DFT results

[HSE06 hybrid DFT] Ba4Pb3TiO12 (Im-3m): conventional cell volume (Z = 2) = 590.8 Å³
[PET-OMat-S (machine-learned potential)] TaMn2 (P63/mmc): conventional cell volume (Z = 4) = 157.0 Å³, volume per atom = 13.08 Å³
[PET-OMat-S (machine-learned potential)] Mo6NiTa2 (C2/m, #12): conventional cell volume = 285.2 Å³, number of formula units Z = 2, volume per atom = 15.84 Å³
[CHGNet 0.3.0 (machine-learned potential)] body-centered cubic niobium: conventional cell volume (2 atoms) = 36.93 Å³